Computed values

Compound  Symmetry  Theory  Result
chromium phosphorus tetrasulfide  C2/m  r2SCAN+rVV10  valence-band density-of-states effective mass 2.1 m₀; effective density of states for holes at T = 300 K 7.8e+19 per cm³; ΔE to next VB (same spin) 0.15 eV
LiSO3Br  C2/m  r2SCAN+rVV10  valence-band density-of-states effective mass 5.1 m₀; effective density of states for holes at T = 300 K 2.9e+20 per cm³; VB1–VB2 splitting 0.18 eV
C7H4N3OTl  P-1  r2SCAN+rVV10  valence-band density-of-states effective mass 7.3 m₀; effective density of states for holes at T = 300 K 4.9e+20 per cm³; VB1–VB2 splitting 0.23 eV
CaWO4·2H2O  C2/c  r2SCAN+rVV10  valence-band density-of-states effective mass 13 m₀; effective density of states for holes at T = 300 K 1.2e+21 per cm³; VB1–VB2 splitting 0.00 eV
polonium(II) sulfide  P1  r2SCAN+rVV10  valence-band density-of-states effective mass 2.1 m₀; effective density of states for holes at T = 300 K 7.7e+19 per cm³; VB1–VB2 splitting 0.09 eV
RhTeI  P2_1/m  r2SCAN+rVV10  valence-band density-of-states effective mass 2.2 m₀; effective density of states for holes at T = 300 K 8.4e+19 per cm³; VB1–VB2 splitting 0.35 eV
CoMoSeO6  P2_12_12  r2SCAN+U+rVV10  valence-band density-of-states effective mass 3.6 m₀; effective density of states for holes at T = 300 K 1.7e+20 per cm³; ΔE to next VB (same spin) 0.42 eV
HgSeCl  P-1  r2SCAN+rVV10  valence-band density-of-states effective mass 1.2 m₀; effective density of states for holes at T = 300 K 3.5e+19 per cm³; VB1–VB2 splitting 0.88 eV
Sn5S2Br6  C2/m  r2SCAN+rVV10  valence-band density-of-states effective mass 3.1 m₀; effective density of states for holes at T = 300 K 1.4e+20 per cm³; VB1–VB2 splitting 0.09 eV
SnGeO3  P2_1/c  r2SCAN+rVV10  valence-band density-of-states effective mass 1.8 m₀; effective density of states for holes at T = 300 K 6.2e+19 per cm³; VB1–VB2 splitting 0.25 eV